We ran a photodiode's simulation (drift-diffusion, with HSE06's gap and AMSET on r2SCAN's bands) on alpha-zinc orthovanadate and found that its PD bandwidth is 0.65 GHz, its product of 3 dB bandwidth and QE is 0.65 GHz, its saturation photocurrent density is 72.9 A/cm² and its QE (λ = 248 nm) is 100 %.